K$_3$Cu$_2$Br$_7$ (space group I4/mmm) by r2SCAN+U+rVV10 -> enthalpy of formation -1.2 eV per atom
ZnF$_2$ (zinc(II) fluoride) (space group I$\bar{4}$2d) by DFT-r2SCAN -> enthalpy of formation -2.4 eV per atom [lab value: ZnF2 (P42/mnm): formation enthalpy = -764.4 kJ/mol (298 K, fluorine bomb calorimetry)]
CoTeO$_4$ (space group P2$_1$/c) by DFT-r2SCAN -> enthalpy of formation -1.1 eV per atom
NaMgAsO$_4$ (space group I$\bar{4}$) by DFT-PBEsol -> enthalpy of formation -1.9 eV per atom
Ag$_2$Au$_7$Zn$_2$ (space group P$\bar{1}$) by DFT-r2SCAN -> enthalpy of formation -0.1 eV per atom
Zn$_2$Sn$_2$PBiSb$_2$ (space group C2) by DFT-HSE06 (remark: doubtful: it includes the strain energy of another functional's geometry) -> enthalpy of formation -0.1 eV per atom
K$_2$Ba$_{10}$Ca$_2$Ni$_7$O$_{27}$ (space group C2) by DFT-r2SCAN -> enthalpy of formation -2.1 eV per atom
CuAl (space group P6/mmm) by r2SCAN+D3(BJ)-ATM -> enthalpy of formation -0.1 eV per atom [lab value: CuAl (C2/m): formation enthalpy = -9.8 kcal/mol (298 K)]
CsSc(SeO$_3$)$_2$ (space group Pnma) by revPBE (remark: it relaxed far from the starting structure) -> enthalpy of formation -1.6 eV per atom
CaLa$_2$ZrAs$_4$ (space group P2/m) by r2SCAN+rVV10 -> enthalpy of formation -1.6 eV per atom
Al$_9$Si$_2$O$_{16}$(BO$_3$) (space group Cm) by DFT-r2SCAN -> enthalpy of formation -3.2 eV per atom
Cs$_4$MnSbCl$_{12}$ (space group P4/mmm) by r2SCAN+U+rVV10 -> enthalpy of formation -1.7 eV per atom
Mn$_6$Fe$_2$Co$_3$Ge (space group Amm2) by optPBE-vdW (remark: doubtful: it includes the strain energy of another functional's geometry) -> enthalpy of formation 0.0 eV per atom
K$_2$CaSnSe$_4$ (space group P2/m) by PET-MAD-S 1.6 (machine-learned potential) -> enthalpy of formation -1.3 eV per atom
CdSe$_{0.75}$S$_{0.25}$ (space group P6$_3$mc), randomly substituted solid solution by r2SCAN+rVV10 -> enthalpy of formation -0.7 eV per atom
NiRhPtZn (space group F$\bar{4}$3m) by DFT-r2SCAN -> enthalpy of formation -0.3 eV per atom